DFT results

When Te-site N (N(Te)) in Zn2TeSe (space group P3m1, no. 156) (in the growth regime where the defect forms most readily) is calculated with r²SCAN+rVV10 with HSE06 band edges, the formation energy with the Fermi level at midgap is 1.39 eV.

We ran r²SCAN with HSE06 band edges on H in an interstitial position (H(i)) in MgPt3O6 (space group Cmmm, no. 65) (in equilibrium with the host's decomposition products) and found that its formation energy with the Fermi level at midgap is 1.32 eV.

When the O vacancy (V(O)) in Mg5ZnO6 (space group C2/m, no. 12) (lattice site 8j, frac. coords. 0.25 0.17 0.25, grown under conditions where the defect forms most readily) is calculated with r²SCAN with HSE06 band edges (remark: further charges may be stable), the formation energy with the Fermi level at midgap is 2.80 eV.

When Se vacancy in Cd2ZnSe2S (space group Cmc21) (in the growth that favours it most) is calculated with r²SCAN+rVV10 with HSE06 band edges, the formation energy with the Fermi level at midgap is 1.33 eV.

When H in an interstitial position (H(i)) in M'-type YTaO4 (in the growth regime where the defect forms most readily) is calculated with r²SCAN with HSE06 band edges, the formation energy with the Fermi level at midgap is 0.84 eV.

When La-site Mg (Mg(La)) in LaGaOS2 (space group Pbcm, no. 57) (in the growth regime where the defect forms most readily) is calculated with r²SCAN with HSE06 band edges, the formation energy with the Fermi level at midgap is 1.08 eV.

When H in an interstitial position (H(i)) in α-PbO2-type GeO2 (in the growth regime where the defect forms most readily) is calculated with r²SCAN with HSE06 band edges, the formation energy with the Fermi level at midgap is -0.10 eV.

We ran r²SCAN with HSE06 band edges on Sr-site Li (Li(Sr)) in SrCu2GeS4 (space group P3221, no. 154) (in the growth regime where the defect forms most readily) and found that its formation energy with the Fermi level at midgap is 0.66 eV.

When O-site Cl (Cl(O)) in AlSiO3 (space group P-31m, no. 162) (in the growth regime where the defect forms most readily) is calculated with r²SCAN with HSE06 band edges, the formation energy with the Fermi level at midgap is 2.48 eV.

We ran r²SCAN with HSE06 band edges on H in an interstitial position (H(i)) in orthorhombic perovskite LaYO3 (in the growth regime where the defect forms most readily) (remark: further charges may be stable) and found that its formation energy with the Fermi level at midgap is 1.19 eV.

When Sm on Mg's site in B8 MgTe (in the growth that favours it most) is calculated with r²SCAN+rVV10 with HSE06 band edges, the formation energy with the Fermi level at midgap is -0.26 eV.

We ran r²SCAN+rVV10 with HSE06 band edges on Rb vacancy in RbNaS (space group P4/nmm) (in the growth that favours it most) (remark: further charges may be stable) and found that its formation energy with the Fermi level at midgap is 0.20 eV.

When N on the B site (N(B)) in Mg3BN3 (space group P4/mmm, no. 123) (in the growth regime where the defect forms most readily) is calculated with r²SCAN with HSE06 band edges (remark: further charges may be stable), the formation energy with the Fermi level at midgap is 3.49 eV.

We ran r²SCAN with HSE06 band edges on a P self-interstitial (P(i)) in chalcopyrite BeSiP2 (in the growth regime where the defect forms most readily) (remark: further charges may be stable) and found that its formation energy with the Fermi level at midgap is 3.88 eV.

When O-site N (N(O)) in Rh2O3(II)-type Al2O3 (8d site (0.15, 0.39, 0.4), growth conditions most favorable to the defect) is calculated with r²SCAN with HSE06 band edges, the formation energy with the Fermi level at midgap is 2.43 eV.

When the Sb vacancy (V(Sb)) in Na3SbO3 (space group I-43m, no. 217) (in the growth regime where the defect forms most readily) is calculated with r²SCAN with HSE06 band edges (remark: further charges may be stable), the formation energy with the Fermi level at midgap is 5.15 eV.

We ran r²SCAN with HSE06 band edges on the Si vacancy (V(Si)) in Ca3Si8P14 (space group P21/c, no. 14) (crystallographic site 4e at (0.08, 0.19, 0.46), synthesis conditions most favoring the defect) (remark: further charges may be stable) and found that its formation energy with the Fermi level at midgap is 0.89 eV.

When Al-site Mg (Mg(Al)) in Ba6Sc2Al4O15 (space group P2/c, no. 13) (4g site at (0.25, 0.25, 0.05), under growth conditions most favorable to the defect) is calculated with r²SCAN with HSE06 band edges (remark: further charges may be stable), the formation energy with the Fermi level at midgap is -0.44 eV.

We ran r²SCAN with HSE06 band edges on Mg on Cu's site in wurtzite-stannite Cu2CdGeS4 (space group Pmn21) (in the growth that favours it most) (remark: further charges may be stable) and found that its formation energy with the Fermi level at midgap is 0.64 eV.

We ran r²SCAN+rVV10 with HSE06 band edges on Sb-site C (C(Sb)) in Ba2ZnSb2 (space group Ibam, no. 72) (in the growth regime where the defect forms most readily) (remark: further charges may be stable) and found that its formation energy with the Fermi level at midgap is 3.84 eV.

When N in an interstitial position (N(i)) in MgO (in the growth regime where the defect forms most readily) is calculated with r²SCAN with HSE06 band edges, the formation energy with the Fermi level at midgap is 7.40 eV.

We ran r²SCAN+rVV10 with HSE06 band edges on S on the Se site (S(Se)) in Sr4SeS3 (space group C2/m, no. 12) (in the growth regime where the defect forms most readily) and found that its formation energy with the Fermi level at midgap is -0.01 eV.

We ran r²SCAN with HSE06 band edges on the O vacancy (V(O)) in La3InO6 (space group Cmc21, no. 36) (8b position, fractional coordinates 0.16, 0.01, 0.27, optimal growth conditions for forming the defect) (remark: further charges may be stable) and found that its formation energy with the Fermi level at midgap is 0.01 eV.

When the Te vacancy (V(Te)) in Cs2Te3 (space group Cmc21, no. 36) (8b position, fractional coordinates 0.25, 0.33, 0.85, optimal growth conditions for forming the defect) is calculated with r²SCAN+rVV10 with HSE06 band edges, the formation energy with the Fermi level at midgap is 0.62 eV.

When O vacancy in ZnSeO3 (space group Pnma) (site 8d at 0.19 0.08 0.37, in the growth that favours it most) is calculated with r²SCAN with HSE06 band edges (remark: further charges may be stable), the formation energy with the Fermi level at midgap is 1.50 eV.

We ran r²SCAN with HSE06 band edges on Dy on Sr's site in Sr2MgTeO6 (space group C2/m) (in the growth that favours it most) (remark: further charges may be stable) and found that its formation energy with the Fermi level at midgap is 0.44 eV.

We ran r²SCAN+rVV10 with HSE06 band edges on La-site Ca (Ca(La)) in LaMg3Bi3 (space group R-3, no. 148) (in the growth regime where the defect forms most readily) and found that its formation energy with the Fermi level at midgap is 0.12 eV.

When Cu-site Mg (Mg(Cu)) in Cu2Ga2SeS3 (space group C2, no. 5) (in the growth regime where the defect forms most readily) is calculated with r²SCAN with HSE06 band edges, the formation energy with the Fermi level at midgap is 0.63 eV.

We ran r²SCAN+rVV10 with HSE06 band edges on interstitial H in Cd4TeSe3 (space group Pmm2) (in the growth that favours it most) (remark: further charges may be stable) and found that its formation energy with the Fermi level at midgap is 1.58 eV.

We ran r²SCAN with HSE06 band edges on H in an interstitial position (H(i)) in AgTaS3 (space group Cmcm, no. 63) (in the growth regime where the defect forms most readily) and found that its formation energy with the Fermi level at midgap is 1.22 eV.

When Cu on the Hg site (Cu(Hg)) in stannite Cu2HgSnTe4 (in the growth regime where the defect forms most readily) is calculated with r²SCAN+rVV10 with HSE06 band edges, the formation energy with the Fermi level at midgap is 0.20 eV.

When H in an interstitial position (H(i)) in GaAlP2 (space group R3m, no. 160) (in the growth regime where the defect forms most readily) is calculated with r²SCAN with HSE06 band edges, the formation energy with the Fermi level at midgap is 2.18 eV.